Simulation summary

Formula & Symmetry & Case & Theory & Share of the lattice thermal conductivity that is tunnelling between modes at 300 K by the Boltzmann equation in a learned potential [%] & Share of the heat-carrying phonons' scattering that is by four-phonon collisions at 300 K by the Boltzmann equation in a learned potential [%] & Free path beyond which half of the heat is carried at 300 K by the Boltzmann equation in a learned potential [nm] & Lattice thermal conductivity along a at 300 K by the Boltzmann equation in a learned potential [W/(m K)] & Lattice thermal conductivity along b at 300 K by the Boltzmann equation in a learned potential [W/(m K)] & Lattice thermal conductivity along c at 300 K by the Boltzmann equation in a learned potential [W/(m K)] \\
\hline
SnAl$_{2}$CdSb$_{4}$ & I-4 & temperature: 300 & Boltzmann equation in PET-MAD, on a structure that the potential relaxed and DFT didn't & 0.51 & 16.4 & 361.7 & 11.09 & 11.09 & 9.59 \\
GaAgSi$_{2}$As$_{4}$ & I-4 & temperature: 300, grain: 50 & Boltzmann equation in PET-MAD, on a structure that the potential relaxed and DFT didn't & 1.10 & 15.9 & 81.6 & 7.84 & 7.84 & 5.41 \\
MgAg2SiPo4 & I-4 & temperature: 300 & Boltzmann equation in PET-MAD, on a structure that the potential relaxed and DFT didn't & 3.82 & 22.4 & 52.8 & 1.23 & 1.23 & 1.31 \\